Computed values

1. GeAs4Se8 in F-43m, conduction-band electrons: r2SCAN+SOC (remark: The undoped crystal's own electrons and holes change the coefficient by 10 μV/K or more up to 10¹⁸ per cm³ at 600 K and up to 10¹⁹ at 900 K, and the second set's often at heavier doping and lower temperature too. Those values hang on the gap, and on giving electrons and holes the same relaxation time. r2SCAN usually makes a gap too narrow. HSE06 gives these bands a gap of 0.85 eV) max. power factor/τ (T = 300 K) 7.7 ×10¹⁰ W/(m K² s), max. power factor/τ (T = 600 K) 22 ×10¹⁰ W/(m K² s), max. power factor/τ (T = 900 K) 36 ×10¹⁰ W/(m K² s)
2. β-BiB3O6, hole-type charge carriers: r2SCAN+SOC max. power factor/τ (T = 300 K) 8.5 ×10¹⁰ W/(m K² s), max. power factor/τ (T = 600 K) 14 ×10¹⁰ W/(m K² s), max. power factor/τ (T = 900 K) 17 ×10¹⁰ W/(m K² s)